Crystal & Space group & Case & Functional & Remark & Result \\
\hline
2H-MoS₂ & - & molybdenum vacancy defect complexed with substitutional chlorine on the sulfur site & r²SCAN & - & E(0/-1) - E_VBM 0.07 eV; E(-1/-2) - E_VBM 0.58 eV \\
monoclinic Hf1 Li2 O3 & C2/c, #15 & interstitial hafnium & r2SCAN with HSE06 band edges & further charges may be stable & E(+4/+2) - E_VBM 4.74 eV; E_CBM - E(+4/+2) 1.28 eV; E(+2/0) - E_VBM 5.26 eV; E_CBM - E(+2/0) 0.76 eV; E(0/-1) - E_VBM 5.66 eV; E_CBM - E(0/-1) 0.36 eV \\
monoclinic ZrO2 & P21/c & Ga on Zr's site next to Hf on Zr's site & PBE0 & - & E(0/-1) - E_VBM 1.16 eV \\
orthorhombic Dy2 S4 Zn1 & Pnma, #62 & sulfur-on-zinc antisite & r2SCAN with HSE06 band edges & 4f levels left out & E(-1/-2) - E_VBM 1.37 eV; E_CBM - E(-1/-2) 1.95 eV \\
chalcopyrite AgGaS₂ & I4̄2d, #122 & interstitial silver & HSE06 & - & E(+1/0) - E_VBM 2.22 eV; E_CBM - E(+1/0) 0.03 eV \\
rhombohedral C1 Cd1 N2 & R3̄m, #166 & interstitial nitrogen & HSE06 & - & E(0/-1) - E_VBM 1.94 eV; E_CBM - E(0/-1) 1.69 eV; E(-1/-3) - E_VBM 2.62 eV; E_CBM - E(-1/-3) 1.01 eV \\
MgCd3O4 & Pmmm & N on O's site, site 1g at 0 0.5 0.5 & HSE06 & - & E(+1/0) - E_VBM 0.26 eV; E_CBM - E(+1/0) 1.03 eV; E(0/-1) - E_VBM 0.78 eV; E_CBM - E(0/-1) 0.51 eV \\
AgNb3O8 & Ibam & Co on Nb's site, site 8j at 0.24 0.23 0 & r2SCAN with HSE06 band edges & further charges may be stable & E(0/-1) - E_VBM 0.85 eV; E_CBM - E(0/-1) 2.19 eV; E(-1/-2) - E_VBM 1.18 eV; E_CBM - E(-1/-2) 1.86 eV; E(-2/-3) - E_VBM 1.94 eV; E_CBM - E(-2/-3) 1.10 eV \\